r²SCAN+rVV10 predicts that C11H15N3O3S (P-1) has an electron effective mass of 3.90 mₑ.

DFT-PBEsol gives K₃PSe₃S (Cm, #8) an electron effective mass of 1.03 mₑ.

DFT-r2SCAN predicts that Li6OTe2 (P-3m1) has an electron effective mass of 0.61 mₑ.

r²SCAN+rVV10 gives C₈H₁₂BrNO₃ (P1, #1) an electron effective mass of 5.20 mₑ.

DFT-r2SCAN gives FeAs4 (C2/m) an electron effective mass of 0.40 mₑ.

r²SCAN+U gives Sr₄Fe₃MoO₁₂ (Im-3m, #229) an electron effective mass of 0.53 mₑ.

r²SCAN+U gives YFeO3 (P63/mmc) an electron effective mass of 5.70 mₑ.

DFT-r2SCAN predicts that La₃SbO₇ (P-1, #2) has an electron effective mass of 1.10 mₑ.

r²SCAN+D3(BJ) predicts that C₃₄H₄₄ (P-1, #2) (at 0.5 gigapascals) (remark: doubtful: the cell isn't fully relaxed) has an electron effective mass of 4.03 mₑ.

DFT-r2SCAN gives MgAgCl₃ (P-31m, #162) an electron effective mass of 0.48 mₑ.

DFT-r2SCAN gives K₃AgPu₂O₉ (P-3m1, #164) an electron effective mass of 4.50 mₑ.

DFT-r2SCAN predicts that monoclinic zirconium(IV) oxide has an electron effective mass of 1.80 mₑ.

r²SCAN+U gives Ce₄MoO₁₀ (R-3m, #166) an electron effective mass of 20.00 mₑ.

DFT-HSE06 predicts that Al4Sn2TeS (I-4) has an electron effective mass of 0.17 mₑ.

HLE17 predicts that GaSiO3 (P-31m) has an electron effective mass of 0.42 mₑ.

DFT-r2SCAN gives cadmium sulphite-II an electron effective mass of 1.00 mₑ.

DFT-r2SCAN predicts that LiCuNp2O2Se2 (P-4m2) has an electron effective mass of 3.20 mₑ.

r²SCAN+rVV10 gives (NH₄)₂PtCl₆ (diammonium hexachloroplatinate) (Fm-3m, #225) an electron effective mass of 0.65 mₑ.

Experimentally, CdTe (F-43m) has an electron mass of 0.11 m_e (298 K). r²SCAN+rVV10 predicts that CdTe (cadmium(II) telluride) (Pmmn, #59) has an electron effective mass of 0.14 mₑ.

r²SCAN+rVV10 gives SrGa₂NpBr₈ (P2/m, #10) an electron effective mass of 22.00 mₑ.

GAM predicts that KYbBr3 (Pm-3m) (+0.75% biaxial strain in the (111) plane) has an electron effective mass of 0.36 mₑ.

DFT-r2SCAN gives ordered Sr₁.₂₅Ca₀.₇₅Si (Pm, #6) an electron effective mass of 0.27 mₑ.

r²SCAN+rVV10 predicts that C₁₀H₁₇NO₃S (P-1, #2) has an electron effective mass of 3.70 mₑ.

DFT-r2SCAN gives LiCaLuF6 (P3) (-0.8% uniaxial strain along [1-100]) (remark: doubtful: the differences between the cells may be largely numerical noise or rounding) an electron effective mass of 0.58 mₑ.

r²SCAN+rVV10 predicts that Tl3IBr2 (P-3m1) has an electron effective mass of 0.32 mₑ.

DFT-r2SCAN gives ordered GeS₀.₂₅Se₀.₅Te₀.₂₅ (C2/m, #12) (remark: doubtful: the gap is so narrow that the bands may be inverted) an electron effective mass of 0.09 mₑ.

DFT-r2SCAN gives LiSrLaO₃ (Pnma, #62) an electron effective mass of 1.20 mₑ.

DFT-r2SCAN predicts that Au₂CaSiTe₄ (I-42m, #121) has an electron effective mass of 0.08 mₑ.

DFT-r2SCAN gives ordered Cs₀.₆Li₀.₄I (Imm2, #44) an electron effective mass of 0.32 mₑ.

SCAN+rVV10 gives Al3In2P2Sb3 (Imm2) (remark: doubtful) an electron effective mass of 0.18 mₑ.

DFT (LDA) predicts that rhombohedral KNbO3 (R3m) (-3% biaxial strain in the (11-20) plane) has an electron effective mass of 0.40 mₑ.

r²SCAN+rVV10 predicts that C₁₈H₂₀N₄NiO₆ (P-1, #2) has an electron effective mass of 10.00 mₑ.